[r2SCAN+rVV10] CsSb5S8 [Cm]: total moment μ_tot = 0.00 μB per formula unit
[r2SCAN] tetragonal KCd₄As₃ [P4/mmm, #123]: total moment μ_tot = 0.00 μB per formula unit
[PBEsol] tetragonal Pt₃Ni₂In [P4/mmm, #123] (remark: another spin order may be lower): total moment μ_tot = 1.69 μB per formula unit
[r2SCAN+rVV10] monoclinic CsAuBr₃ [C2/m, #12]: total moment μ_tot = 0.00 μB per formula unit
[r2SCAN+rVV10] wurtzite gallium(III) nitride: total moment μ_tot = 0.00 μB per formula unit
[r2SCAN] Eu5Pd2 [C2/c]: total moment μ_tot = 36.65 μB per formula unit
[r2SCAN+U] orthorhombic Ge₃MoO₆ [C222₁, #20] (remark: the magnetic order is undecided): total moment μ_tot = 2.0 μB per formula unit
[vdW-DF-cx] rhombohedral SrGa₂Br₆ [R3, #146]: total moment μ_tot = 0.00 μB per formula unit